DFT results

- orthorhombic La2Al4Sn3Si in Amm2: PBEsol volume of the conventional unit cell 461.0 Å³, number of formula units Z 2